| formula | symmetry | case | functional | result |
|---|---|---|---|---|
| YNiSi | P4/nmm | - | PET-OMat-S (machine-learned potential) | frequency of the lowest Γ-point optical mode (negative values denote imaginary frequencies) 120.9 cm^-1 |
| indium vanadate | Pnc2 | - | PBEsol | frequency of the lowest Γ-point optical mode (negative values denote imaginary frequencies) 116.7 cm^-1; average lattice thermal conductivity at 300 K 4.897 W/(m·K); average κL at 300 K (isotopically pure) 4.900 W/(m·K) |
| cobalt carbodiimide | P6_3/mmc | biaxially strained by -1% in the (0001) plane | PBEsol | frequency of the lowest Γ-point optical mode (negative values denote imaginary frequencies) 81.96 cm^-1 |
| AgCd2InS4 | I-42m | - | SevenNet-l3i5+D3(BJ) (machine-learned potential) | frequency of the lowest Γ-point optical mode (negative values denote imaginary frequencies) 38.75 cm^-1 |